First-principles data

TaMoGaC in P3̄m1
functional: DFT (r2SCAN)
shear modulus μ: 108 GPa
Young's modulus of elasticity: 277 GPa
Poisson ratio (ν): 0.28
crystal density: 10.9 g/cm^3
bulk modulus −V(∂P/∂V): 207 GPa
universal anisotropic index: 0.58

PdAgZnIn in F4̄3m
functional: DFT (r2SCAN)
shear modulus μ: 21.4 GPa
Young's modulus of elasticity: 60.5 GPa
Poisson ratio (ν): 0.42
crystal density: 9.87 g/cm^3
bulk modulus −V(∂P/∂V): 119 GPa
universal anisotropic index: 7.5